Calculated properties

crystal; symmetry; functional; result
SrMg2Au4Al; R-3m; GGA-PBEsol; frequency of the lowest Γ-point optical mode (negative values denote imaginary frequencies) 46.29 cm-1
CrNbO4; I4_1md; HSE; cell volume per atom 10.8 Å3/atom